BiO2 in C2/c, Cl on O's site, site 8f at 0.18 0.44 0.66
functional: r²SCAN with HSE06 band edges
remark: further charges may be stable
(-/+) defect level above the top of the valence band: 2.14 eV

Ag2Ga2Te3Se in C2, Ag vacancy
functional: HSE06
(-/0) defect level above the top of the valence band: 0.03 eV
(-/0) defect level below the bottom of the conduction band: 1.23 eV

orthorhombic AgBi2InS5 in Cmc21, Dy_Bi defect, position 4a, x/a = 0, y/b = 0.35, z/c = 0.28
functional: r²SCAN with HSE06 band edges
remark: further charges may be stable; 4f levels left out
(2-/0) defect level above the top of the valence band: 1.67 eV
(2-/0) defect level below the bottom of the conduction band: 0.20 eV

rhombohedral Sr2O(CN2) in R-3m, S_N defect
functional: r²SCAN with HSE06 band edges
remark: further charges may be stable
(-/+) defect level above the top of the valence band: 2.81 eV
(-/+) defect level below the bottom of the conduction band: 2.11 eV

monoclinic BaSc2Si3O10 in P21/m, Sc_Ba defect
functional: HSE06
(0/+) defect level above the top of the valence band: 4.56 eV
(0/+) defect level below the bottom of the conduction band: 2.27 eV
(2-/0) defect level above the top of the valence band: 5.97 eV
(2-/0) defect level below the bottom of the conduction band: 0.87 eV
(3-/2-) defect level above the top of the valence band: 6.46 eV
(3-/2-) defect level below the bottom of the conduction band: 0.38 eV

β-trisilicon tetranitride in P63/m, B_Si-Hf_Si complex
functional: HSE06
(-/0) defect level above the top of the valence band: 0.90 eV
(-/0) defect level below the bottom of the conduction band: 4.87 eV

trigonal palladium thiophosphate (Pd3P2S8) in P-3m1, S_i defect
functional: HSE06
(+/2+) defect level above the top of the valence band: 0.08 eV
(+/2+) defect level below the bottom of the conduction band: 2.51 eV
(0/+) defect level above the top of the valence band: 0.51 eV
(0/+) defect level below the bottom of the conduction band: 2.08 eV
(-/0) defect level above the top of the valence band: 2.40 eV
(-/0) defect level below the bottom of the conduction band: 0.20 eV

AgGeSiP3 in Cm, C on P's site, site 2a at 0.82 0 0.58
functional: r²SCAN with HSE06 band edges
(-/0) defect level above the top of the valence band: 0.04 eV
(-/0) defect level below the bottom of the conduction band: 0.27 eV

rhombohedral ZnAlSbTe in R3m, Fe_Zn defect
functional: r²SCAN+rVV10 with HSE06 band edges
(0/+) defect level above the top of the valence band: 0.09 eV
(0/+) defect level below the bottom of the conduction band: 1.96 eV
(-/0) defect level above the top of the valence band: 1.16 eV
(-/0) defect level below the bottom of the conduction band: 0.89 eV

tetragonal Ba3GeO5 in I4/mcm, V_O defect, 4c site (0, 0, 0)
functional: r²SCAN with HSE06 band edges
remark: further charges may be stable; The perfect crystal gains by a distortion that a defect or a carrier set off in another calculation, so it is probably unstable at 0 K, and these numbers are for the undistorted form
(+/2+) defect level above the top of the valence band: 2.74 eV
(+/2+) defect level below the bottom of the conduction band: 1.81 eV
(0/+) defect level above the top of the valence band: 3.95 eV
(0/+) defect level below the bottom of the conduction band: 0.60 eV

orthorhombic CaMgGe in Pnma, Li_Ca defect
functional: HSE06
(-/0) defect level above the top of the valence band: 0.00 eV
(-/0) defect level below the bottom of the conduction band: 0.29 eV

InGa3N4 in P-43m, Si on Ga's site
functional: r²SCAN with HSE06 band edges
remark: further charges may be stable
(0/+) defect level above the top of the valence band: 2.13 eV
(0/+) defect level below the bottom of the conduction band: 0.02 eV

pyrite-type ruthenium(IV) sulfide in Pa-3, F_S defect
functional: DD-RSH-CAM
(0/+) defect level above the top of the valence band: 0.96 eV
(0/+) defect level below the bottom of the conduction band: 0.69 eV

baddeleyite (zirconium(IV) oxide), W_Zr defect
functional: PBE0
(+/2+) defect level above the top of the valence band: 3.30 eV
(0/+) defect level above the top of the valence band: 3.88 eV
(-/0) defect level above the top of the valence band: 5.19 eV

orthorhombic BaGaF5 in P212121, F_i defect
functional: r²SCAN with HSE06 band edges
(0/+) defect level above the top of the valence band: 1.54 eV
(0/+) defect level below the bottom of the conduction band: 6.99 eV
(-/0) defect level above the top of the valence band: 3.24 eV
(-/0) defect level below the bottom of the conduction band: 5.30 eV

ZrSiO4 glass, H_i defect, average over sites
functional: HSE06
remark: this method failed its lab check; a learned potential made the glass; the carrier often lies away from the defect
(0/+) defect level above the top of the valence band: 4.78 eV
(0/+) defect level below the bottom of the conduction band: 0.79 eV
(-/0) defect level above the top of the valence band: 3.68 eV
(-/0) defect level below the bottom of the conduction band: 1.88 eV

tetragonal silver mercuric iodide (Ag2HgI4) in P-42m, Sr_Ag defect
functional: HSE06
remark: further charges may be stable
(-/+) defect level above the top of the valence band: 1.51 eV
(-/+) defect level below the bottom of the conduction band: 0.52 eV

WMoS4 in Cmm2, S on W's site
functional: DD-RSH-CAM
(-/0) defect level above the top of the valence band: 0.74 eV
(-/0) defect level below the bottom of the conduction band: 0.83 eV
(2-/-) defect level above the top of the valence band: 1.42 eV
(2-/-) defect level below the bottom of the conduction band: 0.15 eV

zircon-type scandium(III) phosphate, H_i defect
functional: HSE06
(-/+) defect level above the top of the valence band: 4.91 eV
(-/+) defect level below the bottom of the conduction band: 1.79 eV

M'-lutetium orthotantalate in P2/c, Ta_Lu defect
functional: r²SCAN with HSE06 band edges
(+/2+) defect level above the top of the valence band: 4.08 eV
(0/+) defect level above the top of the valence band: 4.86 eV
(0/+) defect level below the bottom of the conduction band: 0.89 eV
(-/0) defect level above the top of the valence band: 4.98 eV
(-/0) defect level below the bottom of the conduction band: 0.77 eV

hexagonal Tb3CuSiSe7 in P63, Cu_Si defect
functional: HSE06
remark: 4f levels left out
(2-/-) defect level above the top of the valence band: 0.75 eV
(2-/-) defect level below the bottom of the conduction band: 1.60 eV
(3-/2-) defect level above the top of the valence band: 1.20 eV
(3-/2-) defect level below the bottom of the conduction band: 1.15 eV

chalcopyrite magnesium germanium diarsenide, V_As defect
functional: r²SCAN with HSE06 band edges
(0/+) defect level above the top of the valence band: 0.36 eV
(0/+) defect level below the bottom of the conduction band: 1.15 eV
(-/0) defect level above the top of the valence band: 0.56 eV
(-/0) defect level below the bottom of the conduction band: 0.95 eV

beta-gallium sesquioxide, In_Ga-V_O complex
functional: r2SCAN
(0/2+) defect level above the top of the valence band: 1.66 eV

tetragonal LiTlS in P4/nmm, Tl_Li defect
functional: r²SCAN+rVV10 with HSE06 band edges
(0/2+) defect level above the top of the valence band: 1.07 eV
(0/2+) defect level below the bottom of the conduction band: 0.44 eV